Calculated properties

At the r2SCAN+rVV10 level, ordered Cs0.4Na0.2Li0.4I (space group C2/m) shows a rms displacement at 298 K (Li, a) of 0.189 Å, a rms displacement at 298 K (Li, b) of 0.181 Å, a rms displacement at 298 K (Li, c) of 0.185 Å, a rms displacement at 298 K (I, a) of 0.177 Å, a rms displacement at 298 K (I, b) of 0.174 Å and a rms displacement at 298 K (I, c) of 0.172 Å.
According to r²SCAN, BeO (space group P63/m) has a distance to the next valence band of 0.03 eV.
At the r²SCAN level, ZrTi2Au (space group P4_2/mmc) shows a quadrupole coupling size (Ti) of 8.54 MHz and a highest NQR line (Ti) of 1.79 MHz.
According to r²SCAN, MnAgTl2Te4 (space group I-42m) has a lowest optical phonon at the zone centre (negative if imaginary) of -60.11 cm⁻¹.